Simulation summary

| Compound | Space group | Case | Functional | Result | measured |
|---|---|---|---|---|---|
| Na13Ca2U2P3 | R-3m, No. 166 | - | PET-OMat, quasi-harmonic to first order, at constant pressure, on a structure that the potential relaxed and DFT didn't | heat capacity at constant pressure at 300 K by a learned potential 502 J/(mol K) | - |
| Sc2GaN3 | I4/mmm, No. 139 | - | PBEsol | minimum optical phonon frequency ω_min at the Γ point (imaginary modes negative) 55.43 cm⁻¹; mean coefficient of linear thermal expansion at T = 300 K 12.74 ×10⁻⁶ K⁻¹; α_⊥c(300 K) 16.01 ×10⁻⁶ K⁻¹; linear expansion coefficient α_∥c at 300 K 6.210 ×10⁻⁶ K⁻¹; Grüneisen γ(300 K) 2.654; isobaric heat capacity C_p at T = 300 K 120.66 J/(mol K) | - |
| AlB2-type NbB2 | P6/mmm | at 6 GPa | PET-OMAD-S (machine-learned potential) | entropy S at T = 298.15 K 39.27 J/(mol K) | NbB2 (P6/mmm) at ambient pressure: standard entropy = 37.7 J/(mol K) (298 K) |
| CdZn2Se2Te | P3m1 | - | PET-OMAD-S (machine-learned potential) | minimum optical phonon frequency ω_min at the Γ point (imaginary modes negative) 33.13 cm⁻¹; mean coefficient of linear thermal expansion at T = 300 K 6.811 ×10⁻⁶ K⁻¹; α_⊥c(300 K) 6.164 ×10⁻⁶ K⁻¹; linear expansion coefficient α_∥c at 300 K 8.105 ×10⁻⁶ K⁻¹; Grüneisen γ(300 K) 0.708; isobaric heat capacity C_p at T = 300 K 144.30 J/(mol K) | - |
| CsBiSc2Se6 | Cm, No. 8 | - | PET-MAD, harmonic (on a structure that the potential relaxed and DFT didn't) | upper-to-lower edge frequency ratio of the lowest phonon band gap (machine-learning potential, 1 if no gap) 1.07; MLIP zero-point energy E_ZPE 23.7 meV/atom; vibrational entropy at 298 K from a machine-learning potential 415 J/(mol K); harmonic heat capacity at 298 K by a learned potential 240 J/(mol K) | - |
| Dy2Ni2As | P63/mmc, No. 194 | - | PET-OMat, quasi-harmonic to first order, at constant pressure, on a structure that the potential relaxed and DFT didn't | heat capacity at constant pressure at 300 K by a learned potential 121.0 J/(mol K) | - |
| Mg3Sc2Si3O12 | Pnma, No. 62 | - | r2SCAN, harmonic | upper-to-lower edge frequency ratio of the lowest phonon band gap (r2SCAN, 1 if no gap) 1.24; ZPVE (r²SCAN) 86.4 meV/atom; r2SCAN phonon entropy S_ph(298 K) 280 J/(mol K) | - |
| Zr4C3N | Pm-3m | - | PET-OMAD-S (machine-learned potential) | mean coefficient of linear thermal expansion at T = 300 K 6.231 ×10⁻⁶ K⁻¹; Grüneisen γ(300 K) 1.634; isobaric heat capacity C_p at T = 300 K 153.28 J/(mol K); entropy S at T = 298.15 K 137.44 J/(mol K) | - |